Simulation summary

diamond-cubic Ge in Fd-3m
functional: MS2
volume of the unit cell: 179.2 Å³
number of atoms in the cell: 8